First-principles data

* Ag₂Cu₂Zn₃ (C2/m): DFT-r2SCAN shear modulus 30.1 GPa, Young's modulus 83.3 GPa, Poisson ratio 0.38, density 9.07 g/cm³, hydrostatic bulk modulus 118 GPa, universal anisotropy index 5.3
* B₂FeLaO₆ (R3̄): r²SCAN+U shear modulus 52 GPa, Young's modulus 141 GPa
* nevskite (bismuth monoselenide) (P3̄m1): r²SCAN+D4 shear modulus 17 GPa, Young's modulus 44 GPa
* Ga₃MgTi₅ (P6₃/mcm): DFT-r2SCAN shear modulus 74.1 GPa, Young's modulus 183 GPa, Poisson ratio 0.23, density 5.38 g/cm³, hydrostatic bulk modulus 115 GPa, universal anisotropy index 0.16
* MnP₂S₆ (C2): r²SCAN+rVV10 shear modulus 17.9 GPa, Young's modulus 43.9 GPa, Poisson ratio 0.23, density 2.73 g/cm³, hydrostatic bulk modulus 23.0 GPa, universal anisotropy index 4.0
* TaPd6Cu (P4/mmm): DFT-r2SCAN shear modulus 69.9 GPa, Young's modulus 188 GPa, Poisson ratio 0.34, density 12.5 g/cm³, hydrostatic bulk modulus 197 GPa, universal anisotropy index 1.5
* AcFSe (P6₃/mmc): DFT-r2SCAN shear modulus 43.1 GPa, Young's modulus 109 GPa, Poisson ratio 0.27, density 7.73 g/cm³, hydrostatic bulk modulus 75.6 GPa, universal anisotropy index 0.14
* Y3NiGa3Sn2 (P-62m): DFT-r2SCAN shear modulus 36.8 GPa, Young's modulus 94.4 GPa, Poisson ratio 0.28, density 6.60 g/cm³, hydrostatic bulk modulus 72.4 GPa, universal anisotropy index 1.3
* MgPdZn2 (I4/mmm): r²SCAN+rVV10 shear modulus 45 GPa, Young's modulus 120 GPa
* Sr3PdPt6B2 (R-3m): DFT-r2SCAN shear modulus 60.3 GPa, Young's modulus 157 GPa, Poisson ratio 0.30, density 12.4 g/cm³, hydrostatic bulk modulus 131 GPa, universal anisotropy index 0.42
* OsRu₃Sb₂Ti₃ (R3m): DFT-r2SCAN shear modulus 101 GPa, Young's modulus 260 GPa
* Al₃GeIrSnY₃ (P6̄): DFT-r2SCAN shear modulus 67.3 GPa, Young's modulus 163 GPa, Poisson ratio 0.21, density 6.51 g/cm³, hydrostatic bulk modulus 93.7 GPa, universal anisotropy index 0.40